Simulation summary

According to r2SCAN+D3(BJ)-ATM+SOC, Hf$_3$Nb$_5$Ru$_4$ in #139 (uniaxial strain ∥ [001]: +2%, transverse dimensions constant) has a near-Fermi-level density of states (DOS, window half-width ≈ 0.4 eV) of 0.701 states/eV per atom, an E$_{strained}$ − E$_{unstrained}$ of 4.551 meV per atom and a uniaxial stress (tension positive) of 4.312 GPa. According to r2SCAN meta-GGA, L12-ordered CrPt$_3$ has a near-Fermi-level density of states (DOS, window half-width ≈ 0.4 eV) of 1.105 states/eV per atom, an electron spin polarization in an energy window around E$_F$ of 49.58 % and a highest spin magnetic moment among all atomic sites of 3.140 μB. In the lab, it shows an ordered moment of 2.22 μB (for Cr, 300 K, ordered alloy). At the rev-vdW-DF2 level, S$_8$SnTi$_2$Zr in #3 shows a near-Fermi-level density of states (DOS, window half-width ≈ 0.4 eV) of 0.169 states/eV per atom. At the GGA-PBEsol level, Sc6CuAuAl4 in I4/mmm shows a near-Fermi-level density of states (DOS, window half-width ≈ 0.4 eV) of 0.711 states/eV per atom, a G$_{VRH}$ of 41.51 GPa, a Young's modulus (Voigt–Reuss–Hill average) of 107.7 GPa, a maximum zone-centre phonon frequency ω$_{max}$ of the modelled cell of 334.7 cm^-1, a Poisson's ratio (Voigt–Reuss–Hill average) of 0.298 and a speed of sound (longitudinal, polycrystalline) of 5.496 km s⁻¹. According to GGA-PBEsol, TaTi$_3$V$_6$W$_2$ in #166 (ordering with R$\bar{3}$m symmetry, 12% of pairs unlike) has a near-Fermi-level density of states (DOS, window half-width ≈ 0.4 eV) of 1.510 states/eV per atom and a ΔE vs. R3m order of 1.564 meV per atom. According to HSE06 hybrid DFT, tungsten monophosphide in #187 has a near-Fermi-level density of states (DOS, window half-width ≈ 0.4 eV) of 0.311 states/eV per atom. According to HSE06 hybrid DFT, Hf2TiCoV4Ge4 in Amm2 (at 15 GPa) has a near-Fermi-level density of states (DOS, window half-width ≈ 0.4 eV) of 0.449 states/eV per atom. According to TM, ZrCrV4C2 in Amm2 (1 + 1 superlattice) has a near-Fermi-level density of states (DOS, window half-width ≈ 0.4 eV) of 0.725 states/eV per atom. At the HSE06 hybrid DFT level, Ni$_2$Ru$_3$Ta$_3$ in #99 shows a near-Fermi-level density of states (DOS, window half-width ≈ 0.4 eV) of 0.763 states/eV per atom. According to GGA-PBEsol, AlSb$_2$Ti$_5$ in #15 has a near-Fermi-level density of states (DOS, window half-width ≈ 0.4 eV) of 0.942 states/eV per atom. According to GGA-PBEsol, Ge$_3$SiSn$_2$ in #25 has a near-Fermi-level density of states (DOS, window half-width ≈ 0.4 eV) of 0.113 states/eV per atom. At the DFT-LDA level, Ni incorporated on the Nb sublattice (Ni$_{\mathrm{Nb}}$) in A15 Nb$_3$Si in #223 (site fraction 1/24) shows a near-Fermi-level density of states (DOS, window half-width ≈ 0.4 eV) of 0.916 states/eV per atom. According to HSE06 hybrid DFT, TiRuP2O8 in Amm2 has a near-Fermi-level density of states (DOS, window half-width ≈ 0.4 eV) of 0.093 states/eV per atom. According to DFT-LDA, Cr incorporated on the Mn sublattice (Cr$_{\mathrm{Mn}}$) in B$_2$CoMn in #26 (25% Cr substitution) has a near-Fermi-level density of states (DOS, window half-width ≈ 0.4 eV) of 0.969 states/eV per atom, a total spin magnetic moment of the cell of 0.001 μB and a highest spin magnetic moment among all atomic sites of 0.000 μB. At the GGA-PBEsol level, a neutral Hf vacancy (13-fold site) in Hf6MnSn2 in P-62m (27-atom cell) (remark: doubtful: the average over energy may be far from the value at the Fermi level itself, and can even change the other way) shows a near-Fermi-level density of states (DOS, window half-width ≈ 0.4 eV) of 0.880 states/eV per atom. According to r2SCAN meta-GGA, a sheet of TaMo3S4Se4 has a near-Fermi-level density of states (DOS, window half-width ≈ 0.4 eV) of 0.303 states/eV per atom. According to r2SCAN meta-GGA, hexagonal Mg$_2$Ni in #180 (+2.25% [11$\bar{2}$0]/[1$\bar{1}$00] shear strain) has a near-Fermi-level density of states (DOS, window half-width ≈ 0.4 eV) of 0.475 states/eV per atom, an E$_{strained}$ − E$_{unstrained}$ of 1.063 meV per atom and a shear stress σ$_s$ of 0.923 GPa. At the DFT-LDA level, a neutral La-site vacancy (V$_{\mathrm{La}}$) in LaMgSn in #139 (30 atoms per supercell) (remark: doubtful: the average over energy may be far from the value at the Fermi level itself, and can even change the other way) shows a near-Fermi-level density of states (DOS, window half-width ≈ 0.4 eV) of 0.555 states/eV per atom. According to GGA-PBEsol, L11 CuPt has a near-Fermi-level density of states (DOS, window half-width ≈ 0.4 eV) of 0.523 states/eV per atom. At the HSEsol level, a neutral O interstitial (O$_{\mathrm{i}}$) in Ni$_3$YZn$_2$ in #65 (36 atoms per supercell) shows a near-Fermi-level density of states (DOS, window half-width ≈ 0.4 eV) of 0.415 states/eV per atom. At the r2SCAN+rVV10 level, BrClI$_{10}$Mn$_4$ in #44 shows a near-Fermi-level density of states (DOS, window half-width ≈ 0.4 eV) of 0.658 states/eV per atom, an electron spin polarization in an energy window around E$_F$ of 79.05 % and a highest spin magnetic moment among all atomic sites of 4.061 μB. According to GGA-PBEsol, O$_8$TaTi$_2$V in #44 has a near-Fermi-level density of states (DOS, window half-width ≈ 0.4 eV) of 0.380 states/eV per atom, an electron spin polarization in an energy window around E$_F$ of 75.60 %, a G$_{VRH}$ of 106.2 GPa, a Young's modulus (Voigt–Reuss–Hill average) of 276.3 GPa, a highest spin magnetic moment among all atomic sites of 1.311 μB and a Poisson's ratio (Voigt–Reuss–Hill average) of 0.300. According to HSE12s, a neutral Sr-site vacancy (V$_{\mathrm{Sr}}$) (next to 5 Ga and 3 Ir) in Ga$_2$IrSr$_2$ in #12 (30 atoms per supercell) has a near-Fermi-level density of states (DOS, window half-width ≈ 0.4 eV) of 0.562 states/eV per atom. According to mBEEF, Ta incorporated on the Nb sublattice (Ta$_{\mathrm{Nb}}$) in CuNbRu in #107 (site fraction 1/9) has a near-Fermi-level density of states (DOS, window half-width ≈ 0.4 eV) of 0.589 states/eV per atom.